r2SCAN+U predicts that KV2P3O12 (Cc, monoclinic) has an effective density of valence states at 300 K of 6.7e+20 per cm³, a distance to the next valence band of its spin of 0.00 eV and a distance to the valence top of the other spin of 0.85 eV.